Crystal	Symmetry	Case	Method	Volume [Å³/atom]
InPd₇	I4/mmm, tetragonal	uniaxially strained by +1% along [100]	HSE06	15.4
TaMoB2	Amm2	-	r²SCAN	10.8